- ZnInAsSe in R3m, no. 160, mobile electrons: HSE06 with spin–orbit coupling highest power factor over relaxation time (300 K) 1.1 ×10¹⁰ W/(m K² s), highest power factor over relaxation time (600 K) 3.0 ×10¹⁰ W/(m K² s), highest power factor over relaxation time (900 K) 5.5 ×10¹⁰ W/(m K² s)
- VW$_2$Mo$_3$ in Cmmm, no. 65: r²SCAN nearest neighbours (Mo–Mo) 2.70 Å, nearest neighbours (V–Mo) 2.70 Å, nearest neighbours (W–Mo) 2.71 Å
- DyBi2O4Cl in P4/mmm: r²SCAN static dielectric constant 24
- CmPt$_2$ in Fd$\bar{3}$m, no. 227: r²SCAN net moment 0.00 μB per formula unit